Simulation summary

formula	symmetry	theory	result
Hf3Ni2Ru	P4/mmm	DFT (r2SCAN)	field gradient Vzz (Ni) -0.40 ×10²¹ V/m²; field gradient's asymmetry (Ni) 0.00; quadrupole coupling size (Ni) 1.58 MHz; highest NQR line (Ni) 0.788 MHz; field gradient Vzz (Ru) 1.34 ×10²¹ V/m²; field gradient's asymmetry (Ru) 0.00
LuCr$_{4}$Am$_{3}$O$_{12}$	Pm, no. 6	r2SCAN+U	energy above hull 13 meV/atom; density 9.60 g/cm³; formation energy with spin-orbit coupling -2.981 eV/atom
Sc$_{3}$ZrAl$_{2}$	P4/mmm, no. 123	DFT (r2SCAN)	width of hyperbolic range 0.00 eV; mean interband ε2 from 800 to 2500 nm 32
HfZrNb$_{2}$Ge$_{2}$	I4mm, no. 107	DFT (r2SCAN)	colour CIELAB (L*) 79; colour CIELAB (a*) -1; colour CIELAB (b*) 5; colour CIELAB (C*) 5